When W5Ta [P4/mmm] is calculated with PET-OMAD-S (machine-learned potential), the cell volume (Z = 1) is 95.91 Å³ and the volume per atom is 15.99 Å³.